Calculated properties

At the PBE0-1/3 level, IrAsTe (Pmn21, #31) shows a cell volume V of 120.5 Å³ and a number of atoms in the cell of 6.

At the r2SCANh level, double perovskite Ba2EuSbO6 shows a unit cell volume (40 atoms) of 611.2 Å³ and a volume per atom of 15.28 Å³.

According to DFT (r2SCAN), rock-salt caesium chloride has a volume of the unit cell of 344.2 Å³ and a number of atoms in the cell of 8.

At the DFT (r2SCAN) level, Cu2AsPS4 (Pmn21) shows a unit-cell volume (16 atoms) of 356.3 Å³.

At the DFT-PBEsol level, Li3La (P4/mmm) shows a volume of the unit cell (Z = 1) of 103.9 Å³.

At the DFT-PBE level, KLiCu2Te2 (P-3m1) shows a unit-cell volume of 143.0 Å³ and a number of formula units Z of 1.

According to DFT (r2SCAN), Rh2BeAl (P21, #4) has a cell volume (8 atoms) of 99.76 Å³.

At the DFT (r2SCAN) level, ZnAl (Pm-3m, #221) shows a volume of the unit cell of 31.02 Å³, a number of formula units Z of 1 and a volume per atom of 15.51 Å³.

At the PET-OMAD-S (machine-learned potential) level, NiAs-type scandium monotelluride shows a conventional cell volume (4 atoms) of 98.16 Å³ and a volume per atom of 24.54 Å³.

At the r2SCAN+rVV10 level, RbCuTe (P4/nmm, #129) shows a unit cell volume of 171.3 Å³ and a number of atoms in the cell of 6.

At the r2SCAN+rVV10 level, Tl2OsBr2Cl4 (C2/m, #12) shows a unit cell volume of 480.8 Å³, a number of atoms in the cell of 18 and a volume per atom of 26.71 Å³.

According to r2SCAN+rVV10, BaPb2S3 (Cmcm, #63) has a unit cell volume (24 atoms) of 680.6 Å³.

At the DFT (LDA) level, WAl (Cmme, #67) shows a cell volume V (8 atoms) of 121.8 Å³.

According to DFT-PBEsol, rock-salt beryllium telluride has a cell volume V of 149.2 Å³ and a number of atoms in the cell of 8.

At the PET-OMat-S (machine-learned potential) level, Ca2MgCoS4 (Pmm2) shows a unit-cell volume (8 atoms) of 164.2 Å³.

According to SevenNet-l3i5 (machine-learned potential), B2 AlNi has a unit cell volume (2 atoms) of 24.04 Å³ and a volume per atom of 12.02 Å³.

At the DFT (r2SCAN) level, CaIrZn (Cmcm, #63) shows a unit cell volume (Z = 4) of 232.2 Å³.

According to DFT-PBE, hexagonal zinc(II) sulfide has a volume of the conventional unit cell of 80.98 Å³ and a number of atoms in the cell of 4.

At the WC level, scheelite-type BaWO4 (I41/a) shows a conventional cell volume (Z = 4) of 398.4 Å³.

At the DFT (r2SCAN) level, AgAsS2 (P21) shows a unit cell volume of 173.2 Å³ and a number of formula units Z of 2.

At the DFT-PBEsol level, Y4CoAu3Pb4 (P-43m, #215) shows a cell volume of 296.4 Å³ and a number of atoms in the cell of 12.

At the N12 level, GaAl3P2As2 (R3m, #160) shows a unit cell volume (hexagonal axes) of 503.8 Å³ and a number of formula units Z of 3.

At the r2SCAN+rVV10 level, BaAl2Se4 (P4/nbm, #125) shows a unit cell volume (Z = 2) of 398.6 Å³ and a volume per atom of 28.47 Å³.

At the hybrid DFT (HSE06) level, Cd3ZnSe2Te2 (R3m, #160) shows a unit-cell volume (hexagonal axes) of 732.6 Å³ and a number of formula units Z of 3.

According to PET-OMat-S (machine-learned potential), TaMo2 (Fd-3m, #227) has a cell volume of 412.1 Å³, a number of atoms in the cell of 24 and a volume per atom of 17.17 Å³.

According to GFN1-xTB (tight binding), wurtzite indium(III) arsenide has a cell volume V of 112.4 Å³, a number of atoms in the cell of 4 and a volume per atom of 28.11 Å³.

At the r2SCAN+rVV10 level, Pb2CrOsO6 (R-3, #148) shows a unit-cell volume (hexagonal axes, 30 atoms) of 360.6 Å³.

According to rev-vdW-DF2, CdSnI2Br2 (C2/m, #12) has a unit-cell volume (Z = 2) of 424.9 Å³.

At the DFT (r2SCAN) level, TaPd2 (Cmcm, #63) (remark: doubtful) shows a conventional cell volume (12 atoms) of 189.4 Å³.

According to r2SCAN+U+rVV10, NH4MnPO4·H2O (Pnma, #62) has a volume of the unit cell (Z = 4) of 483.8 Å³.

According to DFT (r2SCAN), LiMgBN2 (R3m, #160) has a cell volume V (hexagonal axes, Z = 3) of 169.5 Å³.

According to DFT (r2SCAN), W2O3(BO3)2 (Pc, #7) has a cell volume V of 762.8 Å³ and a number of atoms in the cell of 52.